DFT results

BaSr2Cu3O6 (space group P4/mmm) / r2SCAN meta-GGA / mass density: 5.58 g/cc
Ag2IrGa (space group P21/m), no spin / r2SCAN meta-GGA / mass density: 12.50 g/cc / cohesive energy: 4.13 eV atom⁻¹ / DOS at E_F: 0.222 per eV per atom
non-crystalline GeSbTe (atomic ratio Ge:Sb:Te = 21:18:61) / r2SCAN+rVV10 (remark: a learned potential made the glass) / ρ: 5.675 g/cc / Young's modulus E: 23.866 GPa / ⟨CN⟩: 2.730 / mean nearest-neighbour bond distance: 2.796 angstrom / formation energy: 0.032 eV atom⁻¹
BaPdO3 (space group Pm-3m) / r2SCAN meta-GGA / mass density: 7.25 g/cc / energy relative to competing phases: 181 meV/atom / cohesive energy: 4.41 eV atom⁻¹ / DOS at E_F: 0.89 per eV per atom
monoclinic barium bismuthate (space group C2/m) / r2SCAN meta-GGA / mass density: 7.90 g/cc / energy relative to competing phases: -21 meV/atom / cohesive energy: 4.56 eV atom⁻¹; vs observed: BaBiO3 (orthorhombic): density 7.88 g/cm³
cubic ordered Hf₀.₅Zr₀.₅Mo (space group Fm-3m) / r2SCAN meta-GGA / mass density: 10.44 g/cc / energy relative to competing phases: 213 meV/atom / cohesive energy: 5.74 eV atom⁻¹ / DOS at E_F: 1.71 per eV per atom
tetragonal TaNi₃ / r2SCAN meta-GGA / mass density: 12.35 g/cc / energy relative to competing phases: -73 meV/atom / cohesive energy: 5.82 eV atom⁻¹ / DOS at E_F: 0.36 per eV per atom
non-crystalline InGeTeSe (atomic ratio In:Ge:Te:Se = 11:44:19:26) / r2SCAN+rVV10 (remark: a learned potential made the glass) / ρ: 5.37 g/cc
a-CoFeHf (atomic ratio Co:Fe:Hf = 54:31:15) / r2SCAN meta-GGA (remark: a learned potential made the glass) / ρ: 9.915 g/cc / ⟨CN⟩: 12.65 / mean nearest-neighbour bond distance: 2.631 angstrom / formation energy: -0.039 eV atom⁻¹
monoclinic nickel metavanadate (NiV₂O₆) (space group P2₁/c) / r2SCAN meta-GGA / mass density: 4.70 g/cc / energy relative to competing phases: 28 meV/atom / cohesive energy: 5.67 eV atom⁻¹
non-crystalline Hf–Si–Zr–O (20.7 at.% Hf, 9 at.% Si, 3.7 at.% Zr and 66.7 at.% O) / r2SCAN+rVV10 (remark: a learned potential made the glass) / ρ: 6.95 g/cc
amorphous Zr93La7 oxide / r2SCAN+rVV10 (remark: a learned potential made the glass) / ρ: 5.57 g/cc
trigonal GeAs₄Te₇ (space group P-3m1) / r2SCAN+D4 / mass density: 6.26 g/cc / energy relative to competing phases: 27 meV/atom
NdRhSe3 (space group Cmcm) / r2SCAN meta-GGA / mass density: 7.49 g/cc / energy relative to competing phases: 36 meV/atom / DOS at E_F: 0.02 per eV per atom
monoclinic AsSeI (space group P2₁/c) / r2SCAN+rVV10 / mass density: 5.18 g/cc / energy relative to competing phases: -21 meV/atom / cohesive energy: 2.59 eV atom⁻¹
cubic NaLi₂Sb (space group Fm-3m) / r2SCAN meta-GGA / mass density: 3.34 g/cc / energy relative to competing phases: -7 meV/atom / cohesive energy: 2.39 eV atom⁻¹
tetragonal La₂HgO₂S₂ (space group P4₂/nmc) / r2SCAN meta-GGA / mass density: 6.57 g/cc / energy relative to competing phases: 22 meV/atom / cohesive energy: 5.36 eV atom⁻¹
monoclinic Al₂RhSe₅ (space group Pm) / r2SCAN+rVV10 / mass density: 4.78 g/cc / energy relative to competing phases: 33 meV/atom / cohesive energy: 4.14 eV atom⁻¹ / DOS at E_F: 0.14 per eV per atom
monoclinic Cu₂HgSn₂O₄ (space group Cm) / r2SCAN+rVV10 / mass density: 8.63 g/cc / energy relative to competing phases: 70 meV/atom / cohesive energy: 4.27 eV atom⁻¹ / DOS at E_F: 0.11 per eV per atom
non-crystalline Si–Y–O–N (22.3 at.% Si, 16.8 at.% Y, 43.3 at.% O and 17.7 at.% N) / a learned potential / ρ: 3.882 g/cc / number density: 76.438 atoms/nm³ / cation coordination number (average): 5.120
cubic UCu₄Ag (space group F-43m) / r2SCAN meta-GGA / mass density: 10.9 g/cc
non-crystalline SnAsTe (atomic ratio Sn:As:Te = 7:32:61) / r2SCAN+rVV10 (remark: a learned potential made the glass) / ρ: 5.575 g/cc / Young's modulus E: 20.743 GPa / ⟨CN⟩: 2.597 / mean nearest-neighbour bond distance: 2.741 angstrom / formation energy: 0.076 eV atom⁻¹
SiTe (space group F-43m) / r2SCAN+rVV10 / mass density: 3.781 g/cc / average nearest-neighbour interatomic distance: 2.811 angstrom / lattice constant a: 6.491 angstrom / shortest distance between silicon and a neighbouring atom: 2.811 angstrom
orthorhombic La₂SnO₄ (space group P2₁2₁2₁) / r2SCAN+rVV10 / mass density: 6.16 g/cc / energy relative to competing phases: 115 meV/atom / cohesive energy: 6.35 eV atom⁻¹